{"formula": "Ba₂SrNbO₆", "sg": "C2/m, #12", "xc": "r²SCAN", "worst-axis ρ0λ [×10⁻¹⁶ Ω m²]": 68.6, "spin polarisation of the current [%]": -100}
{"formula": "Ca₂AuSn", "sg": "P4/mmm, #123", "xc": "r²SCAN", "worst-axis ρ0λ [×10⁻¹⁶ Ω m²]": 27.7}